Simulation summary

PET-OMAD-S (machine-learned potential) gives In2GaAlN4 (P3m1) an E_form of -0.4 eV atom⁻¹.

MS-PBEl predicts that NaPd2 (Fd-3m) has an E_form of -0.1 eV atom⁻¹.